Simulation summary

With r²SCAN+rVV10, we obtain for Cs<sub>2</sub>USb<sub>2</sub>S<sub>6</sub> (C2/m) a mean Bader atomic volume of cesium of 39.0 Å^3, a mean Bader atomic volume of uranium of 17.9 Å^3, a mean Bader atomic volume of antimony of 32.5 Å^3 and a mean Bader atomic volume of sulfur of 34.3 Å^3.
With DFT-r2SCAN, we obtain for MgNb<sub>2</sub>S<sub>4</sub> (Pnnm) a B<sub>0</sub> of 94 GPa.
Calculations on AmSn(PO<sub>4</sub>)<sub>2</sub> (C2/m) with DFT-r2SCAN yield a magnetization M of 0.58 μB/atom.
Calculations on the (11-20) surface plane of CdGaSbSe (R3m) (19.4 Å thick layer) with DFT-PBEsol yield a conduction band minimum below the vacuum level of 4.23 eV.
With DFT-r2SCAN, we obtain for Mg3Au4Al4 (Immm) a real part of the dielectric constant at a wavelength of 633 nm of -16 and an Im(ε) at 633 nm of 18.
Calculations on a lutetium interstitial (Lu<sub>i</sub>) in lutetium pyrosilicate (C2/m) with DFT-HSE06 (remark: further charges may be stable) yield a 0–0 transition energy for hole capture starting from charge state +2 of 4.34 eV, an average vibrational quantum for hole capture by a center of charge +2 of 63 meV and a PL FWHM (300 K, hole capture, initial charge +2) of 0.62 eV.
With HSE06 + SOC, we obtain for p-type carriers in BaSn (Cmcm) a thermoelectric power (TEP) at 300 K with doping of 1e+18 per cubic centimetre of -3 μV K⁻¹, a thermoelectric power (TEP) at 300 K with doping of 1e+19 per cubic centimetre of -3 μV K⁻¹, a thermoelectric power (TEP) at 300 K with doping of 1e+20 per cubic centimetre of -2 μV K⁻¹ and a thermoelectric power (TEP) at 300 K with doping of 1e+21 per cubic centimetre of 6 μV K⁻¹.
Calculations on Pb<sub>3</sub>SnS<sub>4</sub> (R-3m) with DFT-r2SCAN (remark: without LO-TO splitting) yield a highest-frequency Γ mode without LO–TO splitting of 237 cm⁻¹.